Computed values

a learned potential, harmonic, on a structure that the potential relaxed and DFT didn't predicts that Ba3Zn2Ga4 in Cmmm, no. 65 has an ω_upper/ω_lower of the lowest phonon gap (MLIP, 1 if none) of 1, a zero-point vibrational energy (ZPVE) from a machine-learning interatomic potential of 18.2 meV/atom and a vibrational contribution to the entropy at T = 298 K (ML potential) of 415.8 J/(mol K).
r2SCAN+U predicts that Na4TlCu3F12 in Im-3, no. 204 has an energy above the ground-state hull of 101 meV/atom, a D(EF) of 0.76 per eV per atom, an unrenormalised electronic heat capacity coefficient of 35.8 mJ/(mol K²), a ρ of 4.51 g/cm^3 and a SOC-corrected formation energy of -2.259 eV atom⁻¹.
r2SCAN+rVV10 gives Cs3NaPu2Cl9 in P-3m1, no. 164 an energy above the ground-state hull of 5 meV/atom, a cohesive energy (E_coh) of 3.91 eV atom⁻¹, a D(EF) of 0.33 per eV per atom, an unrenormalised electronic heat capacity coefficient of 11.9 mJ/(mol K²), a ρ of 4.18 g/cm^3 and a SOC-corrected formation energy of -2.372 eV atom⁻¹.
As measured, TaN (phase not stated) has a standard entropy of 42.677 J/(mol K) (298 K). r2SCAN, harmonic predicts that tantalum(III) nitride (TaN) in Pm, no. 6 has an ω_upper/ω_lower of the lowest phonon gap (r2SCAN, 1 if none) of 1.73, a zero-point energy EZP from r2SCAN phonons of 72.6 meV/atom and a phonon entropy at 298 K calculated with r2SCAN of 35.2 J/(mol K).
r2SCAN+rVV10 gives Tl2CrUSe4 in P2/m an energy above the ground-state hull of 60 meV/atom, a cohesive energy (E_coh) of 4.07 eV atom⁻¹, a D(EF) of 0.29 per eV per atom, an unrenormalised electronic heat capacity coefficient of 5.44 mJ/(mol K²), a ρ of 7.90 g/cm^3 and a SOC-corrected formation energy of -0.874 eV atom⁻¹.
PBEsol+DMFT predicts that IrCo2Ni8 in C2/m has an electronic specific-heat coefficient γ of 152.7 mJ/(mol K²).
PBEsol+DMFT predicts that a (111) slab of L12 TiIr3 (11.1 Å film) has an electronic specific-heat coefficient γ of 9.724 mJ/(mol K²).
r2SCAN predicts that La2IrGe2 in C2/m, no. 12 has an energy above the ground-state hull of 0.0 meV/atom, a cohesive energy (E_coh) of 5.50 eV atom⁻¹, a D(EF) of 0.65 per eV per atom, an unrenormalised electronic heat capacity coefficient of 7.60 mJ/(mol K²), a ρ of 8.40 g/cm^3 and a SOC-corrected formation energy of -0.948 eV atom⁻¹.